First-principles data

According to LAK, Heusler TiCo2Si has a V/N of 12.1 Å3/atom.
According to r2SCAN, Ga5AgSe4S4 in P-4, #81 has a V/N of 23.2 Å3/atom.
At the HSE06 level, CuIrSr2N2 in Pmmm, #47 shows a V/N of 18.1 Å3/atom.
At the PET-OMAD-S (machine-learned potential) level, IrCr2 in Fd-3m, #227 shows a V/N of 12.0 Å3/atom.